Task: estimate the r2SCAN+rVV10 result for Sr2CuZn (space group R3m, no. 160).
Answer: C11 49.6 GPa, C12 21.5 GPa, C13 11.6 GPa, C33 28.0 GPa, C44 6.3 GPa and C14 2.7 GPa